Computed values

Formula & Symmetry & System & Theory & Tensile surface stress averaged over directions [N/m] \\
\hline
Ba2FeN2Ni2(110) & Cmce, #64 & BaNi-terminated, with N beneath & DFT (r2SCAN) & 0.6 \\
C2MoY(100) & Pnma, #62 & C-terminated, with C and YMo beneath & DFT (r2SCAN) & -3.7 \\
Mo3W(010) & Cmcm, #63 & Mo3W-terminated, with Mo3W beneath & DFT (r2SCAN) & 3.4 \\
α-platinum dibismuthide(100) & - & Bi-terminated, with Bi and 2 Pt beneath & r2SCAN+rVV10 & -0.5 \\